Simulation summary

We ran r2SCAN+rVV10 on Hg2GaCl (P2_1/m) and found that its unscreened plasma energy of free electrons is 3.37 eV, its least unscreened plasma energy over polarisations is 0.87 eV, its lowest plasmon is 9.05 eV, its sunlight absorbed by an opaque piece is 54 %, its daylight through a 10 nm film is 27 % and its width of hyperbolic range is 0.40 eV. We ran HSE on La6Cu2SiGeSe14 (P3) (-2.4% uniaxial strain along [1-100]) and found that its calculated band gap is 2.3 eV. When ScCdAg2 (P4mm) is calculated with GGA-PBEsol, the resistivity times mean free path, ρλ (mean over directions) is 11.70 10⁻¹⁶ Ω m², the resistivity times mean free path, ρλ (in the basal plane) is 12.11 10⁻¹⁶ Ω m², the resistivity times mean free path, ρλ (along c) is 10.95 10⁻¹⁶ Ω m² and the Poisson's ratio (Hill average) is 0.362. We ran HSE06+BSE on Mg2LaTaO6 (R-3) (remark: doubtful) and found that its binding energy of the lowest direct exciton is 1.040 eV, its energy of the lowest bright exciton is 5.042 eV, its onset of strong absorption (10 per μm) is 4.898 eV, its reflectance at 589 nm is 12.67 % and its refractive index at 589 nm is 2.105. We ran r²SCAN on Pt3Te2 (Cmcm) and found that its density is 13.74 g/cm³, its mean distance to the nearest neighbour is 2.703 Å, its lattice constant a is 4.013 Å, its lattice constant b is 13.16 Å, its lattice constant c is 7.696 Å and its mean distance from the Pt site to its first shell of neighbours is 2.922 Å. When ordered HgSe0.125Te0.875 (P-42m) is calculated with GGA-PBEsol, the bulk modulus is 43 GPa. We ran r2SCAN+rVV10 on BiAl3S3 (R3m) and found that its energy of formation is -0.8 eV per atom. We ran BEEF-vdW on BaPdAu2 (R-3m) and found that its resistivity times mean free path, ρλ (in the basal plane) is 11.19 10⁻¹⁶ Ω m² and its resistivity times mean free path, ρλ (along c) is 38.52 10⁻¹⁶ Ω m². We ran r²SCAN on Ca3PdAg2 (Cmmm) and found that its energy of formation is -0.4 eV per atom. When the (110) surface plane of TiMoSi4 (C2/m) (10.1 Å film) is calculated with rev-vdW-DF2, the work function is 4.1 eV. When H at an interstitial site complexed with a N-site vacancy in boron nitride (F-43m) is calculated with HSE (remark: the atom fills the vacancy; v_N–H_i can rearrange into a lower defect), the transition level above valence band (+2/+1) is 3.14 eV and the transition level below conduction band (+2/+1) is 2.66 eV. When Al on Zr's site next to Sr on Zr's site in monoclinic ZrO2 (P21/c) is calculated with r²SCAN, the lowest energy found relative to the nearest pair (charge -3, 4.56 Å apart) is 0.49 eV.